Simulation summary

When Sr vacancy in Sr3O(CO4) in I4/mcm (site 8h at 0.18 0.68 0, in the growth that favours it most) is calculated with r2SCAN with HSE06 band edges (remark: further charges may be stable), the formation energy ΔEf with the Fermi level at the center of the bandgap is -1.67 eV.
We ran r2SCAN+rVV10 on orthorhombic LaRh(010) on a L21 Co2FeAl(100) substrate and found that its work of interfacial separation is 2.90 J m⁻², its shortest interfacial contact distance is 2.72 angstrom and its work function of LaRh minus that of Co2FeAl is -1.34 eV.
When Ge2SiAs3 in C2/m is calculated with r2SCAN+rVV10, the G-modulus is 24 GPa and the elastic modulus (E) is 58 GPa.
When cesium tantalum bismuth oxide (Cs4Ta3BiO12) in Im-3m is calculated with r2SCAN, the N(E) within ~0.4 eV of EF is 0.483 states/eV per atom.
When CaCoSn in P4/nmm is calculated with MACE-MPA-0 (machine-learned potential), the formation energy from the elements is -0.33 eV/atom.
We ran r2SCAN + SOC on holes in magnesium cadmium selenide (MgCd2Se3) in Imm2 and found that its (S²σ/τ)_max at T = 300 K subject to abs(S) ≥ 100 μV/K is 8.5 ×10¹⁰ W/(m K² s).
We ran HSE06 on FeCrTeO6 in P42nm (remark: without scattering by spins) and found that its a-axis lattice thermal conductivity at 300 K (BTE, HSE06) is 23.48 W/(m K), its HSE06-BTE κl ∥ b at 300 K is 23.48 W/(m K), its component of the lattice thermal conductivity tensor along c at 300 K (DFT-HSE06, BTE) is 26.53 W/(m K), its average lattice thermal conductivity without isotope scattering at 300 K from the Boltzmann transport equation using HSE06 is 24.94 W/(m K) and its largest eigenvalue of the κl tensor at 300 K (HSE06 + BTE) is 26.53 W/(m K).
When spinel TiS2 (under biaxial strain of -2.25% in the (110) plane, other dimensions fixed) is calculated with PBEsol, the elastic strain energy is 8.015 meV/atom and the average in-plane stress (σxx + σyy)/2 (tensile > 0) is -3.265 GPa.
When strontium zinc tin selenide (SrZnSnSe4) in I222 is calculated with r2SCAN+rVV10, the total magnetic moment per atom is 0.00 Bohr magnetons per atom.
When the Sc-Zn-Al compound Sc2ZnAl9 in P4/mmm is calculated with r2SCAN, the average Bader volume per Sc atom is 11.5 Å3, the average Bader volume per Zn atom is 17.3 Å3 and the average Bader volume per Al atom is 17.9 Å3.
We ran r2SCAN on the Y-Pt-Zn compound Y3Pt2Zn in P4/mmm (lattice parameters set to Y3Co2Zn values) and found that its lowest zone-center optical phonon frequency (negative if imaginary) is 61.01 cm-1.
We ran r2SCAN on Ca3Ni8In in R3m and found that its G-modulus is 50.5 GPa, its elastic modulus (E) is 132 GPa, its negative ratio of transverse to axial strain is 0.31, its crystal density is 6.68 g/cm3, its bulk modulus −V(∂P/∂V) is 113 GPa and its elastic anisotropy index Aᵁ is 0.17.
We ran r2SCAN+U on mercury cadmium nickel fluoride (HgCdNiF6) in P-31c and found that its energy above the convex hull is 54 meV/atom, its crystal density is 6.50 g/cm3 and its ΔEf with SOC is -2.086 eV/atom.
We ran SevenNet-0 (machine-learned potential) on TiNiGeSi in Pm and found that its atomic volume is 14.6 Å^3/atom.
We ran r2SCAN on calcium gold gallium germanide (Ca2Au3GaGe4) in P-4m2 and found that its optical dielectric constant (real part, 633 nm) is 1.0 and its absorptive part ε2 of the complex permittivity for 633 nm light is 22.
When La3CuAl2O9 in P-3m1 is calculated with HSE06, the theoretical VBM–CBM gap is 2.45 eV.